Computed values

According to SevenNet-l3i5 (machine-learned potential), orthorhombic ordered Ba0.5Ca0.5NbO3 in Amm2 has a wavenumber of the lowest-lying optical phonon at the Brillouin zone centre (negative if imaginary) of -64.33 cm^-1.
At the PBEsol level, cubic HfZn3 in Fm-3m shows a wavenumber of the lowest-lying optical phonon at the Brillouin zone centre (negative if imaginary) of 130.9 cm^-1, an e-ph coupling constant of 0.344 and an electronic MFP λe (T = 300 K) of 9.258 nm.
At the PET-OMat-S (machine-learned potential) level, trigonal AuBiS2 in P3m1 shows a wavenumber of the lowest-lying optical phonon at the Brillouin zone centre (negative if imaginary) of 21.50 cm^-1.
According to PBE, cubic WO3 in Pm-3m has a wavenumber of the lowest-lying optical phonon at the Brillouin zone centre (negative if imaginary) of -293.1 cm^-1.
At the PBE level, α-MoB2 (external pressure of 10 GPa) shows a wavenumber of the lowest-lying optical phonon at the Brillouin zone centre (negative if imaginary) of 306.6 cm^-1.
At the PBEsol level, wurtzite CdSe in P6_3mc (external pressure of 2 GPa) shows a wavenumber of the lowest-lying optical phonon at the Brillouin zone centre (negative if imaginary) of 24.72 cm^-1.
At the r²SCAN level, cubic LiGa in Fd-3m (ε_biax = -3% in the (001) plane) shows a wavenumber of the lowest-lying optical phonon at the Brillouin zone centre (negative if imaginary) of 181.8 cm^-1.
At the PET-MAD-S 1.6 (machine-learned potential) level, Hf2VCN2 in P3m1 shows a wavenumber of the lowest-lying optical phonon at the Brillouin zone centre (negative if imaginary) of 97.69 cm^-1.
At the PET-MAD-S 1.6 (machine-learned potential) level, tetragonal LiAlGeO4 in I-4 shows a wavenumber of the lowest-lying optical phonon at the Brillouin zone centre (negative if imaginary) of 227.1 cm^-1, an average κL at 300 K of 12.01 W/(m K), a lattice thermal conductivity perpendicular to the c axis at 300 K of 9.726 W/(m K), a phonon thermal conductivity along the c-axis at 300 K of 16.58 W/(m K) and an average lattice thermal conductivity of the isotopically pure crystal at 300 K of 12.28 W/(m K).
At the PET-MAD-S 1.6 (machine-learned potential) level, AlB2-type NbB2 (+2% strain applied along the [11-20] axis) shows a wavenumber of the lowest-lying optical phonon at the Brillouin zone centre (negative if imaginary) of 377.0 cm^-1.
According to PBEsol, tetragonal VPdSi in P4/nmm has a wavenumber of the lowest-lying optical phonon at the Brillouin zone centre (negative if imaginary) of 128.5 cm^-1.
At the PBEsol level, trigonal InAl2N3 in P3m1 shows a wavenumber of the lowest-lying optical phonon at the Brillouin zone centre (negative if imaginary) of 105.2 cm^-1, an average κL at 300 K of 79.48 W/(m K), a lattice thermal conductivity perpendicular to the c axis at 300 K of 98.77 W/(m K), a phonon thermal conductivity along the c-axis at 300 K of 40.89 W/(m K) and an average lattice thermal conductivity of the isotopically pure crystal at 300 K of 79.94 W/(m K).